A neutral Pb-on-Ti antisite in Pb3Ti2SnO9 [Pmm2] (30-atom cell, from the pure elements) was studied in HSE (remark: doubtful: it includes the strain energy of another functional's geometry), where its ΔEf equals 8.22 eV. Within r2SCAN+D3(BJ), Sn₂PtS₆ [C2/m] is found to have a harmonic average of the effective mass of holes over crystal directions of 0.846 m_e. An interstitial silicon atom (Siᵢ) in β-magnesium molybdate was studied in r2SCAN, against HSE06's band edges, where its EA − EV equals 4.58 eV and its depth of the defect's deepest level from the nearer band edge equals 2.24 eV. Mn4SiO4(TeO3)Br2 [P21/m] was studied in r2SCAN+U+rVV10, where its maximum integrated spin magnetization within an atomic sphere equals 4.24 Bohr magnetons and its E(best non-AM order) − E(best AM order) equals -2.3 meV per magnetic atom. Within r2SCAN+rVV10, P6/mmm ScB₂(0001) deposited on P6₃mc GaN(101̄0), lattice match 2 (remark: this method failed a lab check: work of separation) is found to have a work of separation W_sep of 3.36 J/m^2. barium hexatitanate [P1̄] was studied in r²SCAN, where its 11 component of the elastic stiffness tensor in Voigt notation equals 225 GPa, its 12 component of the elastic stiffness tensor in Voigt notation equals 87.5 GPa, its 13 component of the elastic stiffness tensor in Voigt notation equals 87.1 GPa, its 22 component of the elastic stiffness tensor in Voigt notation equals 278 GPa, its 23 component of the elastic stiffness tensor in Voigt notation equals 87.2 GPa and its 33 component of the elastic stiffness tensor in Voigt notation equals 219 GPa. Within r²SCAN, Sr₂Zn₃Si [Cm] is found to have a net spin moment of 0.00 μ_B/atom. Within r²SCAN, NaMgIrH₄ [P2₁/m] is found to have an effective mass of conduction electrons along a direction inclined 17° to the reciprocal lattice vector a* of 0.51 m_e, an electron effective mass along [010] of 0.55 m_e and a me* at 17° from c of 0.77 m_e. Within r²SCAN, RuPdGaAl [Pmmm] is found to have a compression modulus of 201 GPa. A germanium-site vacancy (V_Ge) in Y₄GeO₈ [Pnma] (under the most favorable growth conditions for the defect) was studied in r2SCAN with HSE06 band edges, where its energy of formation for net charge -4 with the electron chemical potential at the VBM equals 12.31 eV. CsLiCuBr4 [P-1] was studied in r2SCAN+rVV10 shifted to the HSE06 gap, where its calculated absorption threshold measured from the band-gap energy equals 0.11 eV, its photon energy hν at the 10 per micron onset of direct absorption equals 2.26 eV, its coefficient of direct absorption for 589 nm light equals 0.00 per μm and its ideal solar cell efficiency η (thickness L = 0.5 μm, direct absorption) equals 18.5 %. InIr2Te3 [P-3m1] was studied in r2SCAN+rVV10, where its average net Bader charge per In atom equals 0.76 e, its average net Bader charge per Ir atom equals -0.56 e and its average net Bader charge per Te atom equals 0.12 e.